Simulation summary

Q: What does r2SCAN+rVV10 give for SO₂F₂ (space group #92)?
A: The unit cell volume (20 atoms) is 283.0 Å³.

Task: estimate the PBEsol result for TiV2S4 (space group C2/m).
Answer: unit cell volume (Z = 2) 212.2 Å³

Q: What does HSE06 give for Fe₃CoCs₃O₈ (space group #1)?
A: The unit cell volume is 293.6 Å³, the number of atoms in the cell is 15 and the volume per atom is 19.57 Å³.

Q: What does PBEsol give for AlLuO₃ (space group #74)?
A: The unit cell volume (Z = 4) is 198.6 Å³.

Q: What does r2SCAN+rVV10 give for AlGa₃Sb₄ (space group #215)?
A: The unit cell volume (8 atoms) is 229.1 Å³.

Task: estimate the PET-OMAD-S (machine-learned potential) result for LaZnGe (space group P-6m2).
Answer: unit cell volume (Z = 1) 67.14 Å³

Q: What does PBE give for zinc-blende AlAs (space group F-43m)?
A: The unit cell volume is 188.7 Å³, the number of formula units Z is 4 and the volume per atom is 23.59 Å³.

Task: estimate the r2SCAN result for Ga₂Os₆Hf₅ (space group #139).
Answer: unit cell volume (26 atoms) 426.4 Å³ and volume per atom 16.40 Å³

Task: estimate the r2SCAN result for CuSbS₃ (space group #12).
Answer: unit cell volume 508.0 Å³, number of formula units Z 4 and volume per atom 25.40 Å³

Q: What does r2SCAN give for Al₂InScO₆ (space group #146)?
A: The unit cell volume (hexagonal axes) is 299.2 Å³ and the number of atoms in the cell is 30.

Q: What does r2SCAN+SOC give for ScZr8 (space group P6/mmm)?
A: The unit cell volume is 207.7 Å³ and the number of atoms in the cell is 9.

Task: estimate the PBE result for Al₂AsP (space group #156).
Answer: unit cell volume 88.85 Å³ and number of formula units Z 1

Task: estimate the MEAM (force field) result for Ni₇Pd₃ (space group #12).
Answer: unit cell volume 246.1 Å³, number of formula units Z 2 and volume per atom 12.30 Å³

Q: What does PET-MAD-S 1.6 (machine-learned potential) give for AlKO₂ (space group #227)?
A: The unit cell volume is 508.4 Å³, the number of formula units Z is 8 and the volume per atom is 15.89 Å³.

Q: What does PBE give for AlInN₂ (space group #26)?
A: The unit cell volume is 104.8 Å³, the number of atoms in the cell is 8 and the volume per atom is 13.10 Å³.

Q: What does PET-OMAD-S (machine-learned potential) give for orthorhombic Sr2Si (space group Pnma)?
A: The unit cell volume (Z = 4) is 383.2 Å³.